Simulation summary

Calculations on Ti₂Zr₃WC₃ in #156 with PBEsol yield a D(E) averaged from about 0.2 eV below to about 0.2 eV above E_F of 0.810 states/eV per atom. With HISS, we obtain for SrPt3Si2 in P6/mmm (remark: doubtful) a D(E) averaged from about 0.2 eV below to about 0.2 eV above E_F of 0.466 states/eV per atom. Calculations on MgZr₃Ir₂NiIn₂ in #38 with TPSS yield a D(E) averaged from about 0.2 eV below to about 0.2 eV above E_F of 0.636 states/eV per atom. With LDA, we obtain for WAlS₄ in #65 a D(E) averaged from about 0.2 eV below to about 0.2 eV above E_F of 0.584 states/eV per atom. With HSEsol, we obtain for Ga₂AlN₂P in #156 ((11-20)-plane biaxial strain: -1%) a D(E) averaged from about 0.2 eV below to about 0.2 eV above E_F of 0.039 states/eV per atom. Calculations on ZrPd₂Cu in #139 (at the lattice parameters of ZrPd₂Au) with AM05 yield a D(E) averaged from about 0.2 eV below to about 0.2 eV above E_F of 0.414 states/eV per atom and a mean Fermi speed of 4.967 10⁵ m/s. With WC, we obtain for Mg₂Y₃In in #164 a D(E) averaged from about 0.2 eV below to about 0.2 eV above E_F of 0.934 states/eV per atom. With MS0, we obtain for InSe in #139 a D(E) averaged from about 0.2 eV below to about 0.2 eV above E_F of 0.086 states/eV per atom. Calculations on the (010) surface plane of HfNiGe in #62 (3.8 Å thick layer) with r²SCAN yield a D(E) averaged from about 0.2 eV below to about 0.2 eV above E_F of 0.479 states/eV per atom. With HSE06, we obtain for W2B in I4/mcm a D(E) averaged from about 0.2 eV below to about 0.2 eV above E_F of 0.432 states/eV per atom. With PBEsol, we obtain for BaLi₂Si in #194 a D(E) averaged from about 0.2 eV below to about 0.2 eV above E_F of 0.304 states/eV per atom. With r²SCAN, we obtain for Co₃CdN in #221 a D(E) averaged from about 0.2 eV below to about 0.2 eV above E_F of 0.557 states/eV per atom, a near-E_F spin polarization of -53.75 % and a max. atomic spin moment m_s of 1.302 μ_B. Calculations on Zr₃MoCN₃ in #123 with LDA yield a D(E) averaged from about 0.2 eV below to about 0.2 eV above E_F of 0.497 states/eV per atom. Calculations on LaAu₄ZnIn in #119 with LDA yield a D(E) averaged from about 0.2 eV below to about 0.2 eV above E_F of 0.360 states/eV per atom. Calculations on Ag₂Au₃Zn in #123 (at the lattice parameters of Ag₂Pd₃Zn) with LDA yield a D(E) averaged from about 0.2 eV below to about 0.2 eV above E_F of 0.263 states/eV per atom. Calculations on the (100) surface plane of Co₂PtNi in #139 (3.6 Å thick layer) with WC (remark: doubtful) yield a D(E) averaged from about 0.2 eV below to about 0.2 eV above E_F of 1.449 states/eV per atom. With v2-sregTM, we obtain for YScSb in #129 a D(E) averaged from about 0.2 eV below to about 0.2 eV above E_F of 0.865 states/eV per atom. Calculations on VNi2Al in P4/mmm (-1% biaxial strain in the (001) plane) with HISS yield a D(E) averaged from about 0.2 eV below to about 0.2 eV above E_F of 0.539 states/eV per atom, a mean Fermi speed of 4.208 10⁵ m/s, an E_strained − E_unstrained of 1.033 meV per atom and a mean in-plane normal stress in the tension-positive convention of -0.061 GPa. Calculations on a (010) film of Pt₂B (t ≈ 8 Å, outermost Pt atoms replaced with Au) with WC yield a D(E) averaged from about 0.2 eV below to about 0.2 eV above E_F of 0.334 states/eV per atom. With HISS+SOC, we obtain for a (110) film of Hf₂ZnIn (t ≈ 8 Å, outermost In atoms replaced with Mg) a D(E) averaged from about 0.2 eV below to about 0.2 eV above E_F of 0.653 states/eV per atom. With OFR2, we obtain for V₂PtPdGa₂ in #187 (remark: not the ground state; doubtful) a D(E) averaged from about 0.2 eV below to about 0.2 eV above E_F of 0.893 states/eV per atom. With LDA, we obtain for MoZnO2 in R-3m a D(E) averaged from about 0.2 eV below to about 0.2 eV above E_F of 0.442 states/eV per atom and a mean Fermi speed of 5.562 10⁵ m/s. Calculations on Nb₃Pd₂ in #139 with r2SCAN+rVV10 yield a D(E) averaged from about 0.2 eV below to about 0.2 eV above E_F of 0.719 states/eV per atom. With LAK, we obtain for CoNi₃Pd₂ in #156 (at the lattice parameters of CoNi₃Cu₂) a D(E) averaged from about 0.2 eV below to about 0.2 eV above E_F of 0.773 states/eV per atom, a near-E_F spin polarization of -61.30 % and a max. atomic spin moment m_s of 1.922 μ_B. With PBEsol, we obtain for the (100) surface plane of AuSn₅Sb₄ in #139 (6.4 Å thick layer) (remark: doubtful) a D(E) averaged from about 0.2 eV below to about 0.2 eV above E_F of 0.467 states/eV per atom. With PBEsol, we obtain for PtAu4 in I4/m (-1.5% biaxial strain in the (100) plane) a D(E) averaged from about 0.2 eV below to about 0.2 eV above E_F of 0.327 states/eV per atom, an E_strained − E_unstrained of 3.222 meV per atom and a mean in-plane normal stress in the tension-positive convention of -2.179 GPa. Calculations on the (010) surface plane of Hf₂TaMoSi₂ in #26 (16.5 Å thick layer) with r²SCAN yield a D(E) averaged from about 0.2 eV below to about 0.2 eV above E_F of 0.425 states/eV per atom. With PBEsol, we obtain for V2CrFe in Fm-3m a D(E) averaged from about 0.2 eV below to about 0.2 eV above E_F of 0.503 states/eV per atom and a mean Fermi speed of 2.770 10⁵ m/s. Calculations on AuAg2Zn in I-4m2 (on the lattice of AuCu2Zn) with PBEsol yield a D(E) averaged from about 0.2 eV below to about 0.2 eV above E_F of 0.257 states/eV per atom, a mean Fermi speed of 12.45 10⁵ m/s, a polarization-averaged intraband plasma energy of 9.180 eV, an in-plane Drude plasma frequency of 8.797 eV, an intraband plasma energy for polarisation parallel to the c axis of 9.901 eV and a ρ_0λ averaged over transport directions of 7.695 10⁻¹⁶ Ω m². Calculations on a sheet of Ta₂CSeTe (bilayer, parallel stacking, Te over Ta) with r2SCAN+D3(BJ) yield a D(E) averaged from about 0.2 eV below to about 0.2 eV above E_F of 0.177 states/eV per atom and an interlayer binding energy E_b of the two sheets of 0.546 J/m². With r²SCAN, we obtain for RaCr2Bi2 in I4/mmm (+2% biaxial strain in the (110) plane) a D(E) averaged from about 0.2 eV below to about 0.2 eV above E_F of 0.515 states/eV per atom, a max. atomic spin moment m_s of 3.989 μ_B, an E_strained − E_unstrained of 4.075 meV per atom and a mean in-plane normal stress in the tension-positive convention of 1.058 GPa. Calculations on ZrTiN₂ in #12 with PBEsol yield a D(E) averaged from about 0.2 eV below to about 0.2 eV above E_F of 0.396 states/eV per atom.